According to revPBE, beta-cadmium tellurite has a volume of the conventional unit cell of 1344 Å³ and a number of atoms in the cell of 80.

According to HSE, Ir8Pb3Sr9O36 (R32) has a volume of the conventional unit cell (hexagonal axes, 168 atoms) of 2696 Å³.

At the PET-OMat-S (machine-learned potential) level, scheelite europium orthovanadate shows a volume of the conventional unit cell of 313.7 Å³, a number of formula units Z of 4 and a volume per atom of 13.07 Å³.

At the SevenNet-l3i5 (machine-learned potential) level, GaIn3Sb2As2 (Cm) shows a volume of the conventional unit cell of 501.7 Å³, a number of formula units Z of 2 and a volume per atom of 31.36 Å³.